Computed values

According to DFT (r2SCAN), tetragonal Au4HfSc in #123 has a Drude plasma energy ħΩ_p of 3.63 eV, a root-mean-square Fermi velocity of 6.62 ×10⁵ m/s, a product of resistivity and mean free path of 25.3 ×10⁻¹⁶ Ω m², a minimum plasma frequency of 1.45 eV, a maximum plasma energy ħω_p of 4.32 eV and an electrical resistivity times electron mean free path (ρ·λ) for transport along the best axis of 17.8 ×10⁻¹⁶ Ω m². At the DFT-PBEsol level, Pb2In2O5 in P4/mmm (remark: doubtful) shows a mean high-frequency relative permittivity of 7.754 and an isotropically averaged refractive index n(λ → ∞) of 2.785. At the r2SCAN+U shifted to the HSE06 gap level, RbSrUCl6 in P-31c shows a refractive index perpendicular to the c axis at 589 nm of 1.66 and a refractive index along the c axis at 589 nm of 1.63. At the HSE06+SOC level, holes in KCN in Pmmn shows a Seebeck coefficient S at T = 600 K and doping concentration 1e+18 cm⁻³ of 765 μV/K, a Seebeck coefficient S at T = 600 K and doping concentration 1e+19 cm⁻³ of 567 μV/K, a Seebeck coefficient S at T = 600 K and doping concentration 1e+20 cm⁻³ of 370 μV/K and a Seebeck coefficient S at T = 600 K and doping concentration 1e+21 cm⁻³ of 187 μV/K. At the r2SCAN+U level, orthorhombic CrMgF5 in #71 shows a distance to the convex hull of 86 meV per atom and a density of 3.25 g/cm3. According to DFT (r2SCAN), rhombohedral MgGeF6 in #148 has an ω_max of 715 cm⁻¹, a highest zone-center longitudinal optical phonon frequency of 715 cm⁻¹, a first moment of the normalized phonon density of states of 339 cm⁻¹, a Debye temperature from the mean lattice vibrational frequency of 651 K, a widest gap in the phonon density of states of 31 cm⁻¹ and a vibrational zero-point energy of 63.1 meV per atom. According to DFT (r2SCAN), rhombohedral Sn2LiKBr6 in #146 has a min. optical phonon freq. at Γ (imag. as negative) of 29.36 cm⁻¹, a mean high-frequency relative permittivity of 3.833 and an isotropically averaged refractive index n(λ → ∞) of 1.958. According to DFT (r2SCAN), rhombohedral BaTi4P6O24 in #148 has a Ba-projected mean phonon frequency of 88 cm⁻¹, a Ti-projected mean phonon frequency of 327 cm⁻¹, a P-projected mean phonon frequency of 641 cm⁻¹ and an O-projected mean phonon frequency of 505 cm⁻¹. At the hybrid DFT (HSE06) level, a Co atom occupying a Mg lattice site in monoclinic CdMgTe2 in #8 (at (0.25, 0, 0.75), Wyckoff 2a) shows a (0/-) acceptor level above the valence band of 1.99 eV and a (0/-) acceptor level below the conduction band of 0.40 eV. At the HSE06+SOC level, electron transport in rhombohedral Sb2TeSe2 in #160 shows a Seebeck coefficient S at T = 900 K and doping concentration 1e+19 cm⁻³ of -194 μV/K and a Seebeck coefficient S at T = 900 K and doping concentration 1e+20 cm⁻³ of -157 μV/K. According to r2SCAN+rVV10 with HSE06 band edges, 1L HfSe2 in contact with ZrC(100) (remark: this method failed a lab check: a barrier's change between two contacts, against spectra) has an n-type barrier height of 0.172 eV and a p-type barrier height of 0.964 eV. At the DFT (r2SCAN) level, Sr5(PO4)3F in P63/m shows a principal EFG component Vzz at the P site of 0.20 ×10²¹ V/m², a P-site field-gradient asymmetry parameter of 0.33, a principal EFG component Vzz at the F site of -0.58 ×10²¹ V/m² and a F-site field-gradient asymmetry parameter of 0.00.